Crystal, Symmetry, Case, Method, Effective mass of electrons [m₀]
C₄H₄CdN₄O₆, P2₁/c, -, r²SCAN+rVV10, 4.10
BiHgBaRb, F4̄3m, -, DFT (PBEsol), 0.16
K3Tl3H4F2, C2, on the lattice of Cs3K3H4F2, DFT-LDA, 0.61
Tc₂LiNa₃O₆, C2/m, -, DFT (r2SCAN), 6.30
PtHfS₃Se, Pm, -, r²SCAN+D3(BJ), 0.46
RaSbO₂Cl, Cmcm, -, DFT (r2SCAN), 0.84
EuRaCl₄, P4/mmm, -, r²SCAN+rVV10, 0.49
CuNa₃H₄, Pmn2₁, -, DFT (r2SCAN), 0.71
Li₂BaO₂, I4₁/amd, -, PBEsol+D3, 0.41
ordered Hg₀.₂₅Zn₀.₇₅S, P3m1, -2% biaxial strain in the (0001) plane, TASK, 0.25
gamma-PdCl2, P21/c, "sheet, 1 layer", hybrid DFT (HSE06), 1.00
BeAg2SnS4, I-42m, -, DFT (r2SCAN), 0.19